{"compound": "AgAsS", "space_group": "Pnma", "method": "GW (G0W0@HSE06)", "quasi-particle pole strength at the valence band top": 0.76, "quasiparticle renormalization factor Z at the CBM": 0.78}
{"compound": "Ca2SnBr6", "space_group": "R-3m", "method": "r2SCAN+rVV10", "electron DOS effective mass [m₀]": 0.76, "effective density of states for electrons at T = 300 K [per cm³]": 1.7e+19, "splitting between the lowest and second-lowest conduction bands [eV]": 1.32, "mh [m₀]": 3.0, "mdh* [m₀]": 8.8, "valence band effective density of states Nv at 300 K [per cm³]": 6.6e+20}